formula	symmetry	method	result
thorium nitride fluoride	No. 129	DFT (r2SCAN)	unit cell volume 96.30 Å³; number of atoms in the cell 6; volume per atom 16.05 Å³
thallium lead triiodide	No. 63	rev-vdW-DF2	unit cell volume 822.2 Å³; number of formula units Z 4